r2SCAN meta-GGA predicts that Ca2Pd2Al (C2/c) has a max. phonon frequency of 328 cm⁻¹, an average phonon frequency ⟨ω⟩ of 155 cm⁻¹, a Debye characteristic temperature from the first moment of the phonon spectrum of 297 K, a width of the largest phonon bandgap of 64 cm⁻¹, a vibrational energy at 0 K of 28.8 meV/atom and a constant-volume specific heat (Cv, 298 K) of 0.369 J/(g K).

r2SCAN meta-GGA gives tetragonal ZrSnTe (P4/nmm, tetragonal) (remark: may be too low, without LO-TO splitting) a max. phonon frequency of 212 cm⁻¹.